Computed values

SevenNet-0 (machine-learned potential) predicts that SrCa3Al4O10 (space group P1) (remark: doubtful: the cell and its end members may not have kept one structure) has a ΔH_mix relative to Ca2Al2O5 (Ima2) and Sr2Al2O5 (Ima2) of 3.195 meV per atom.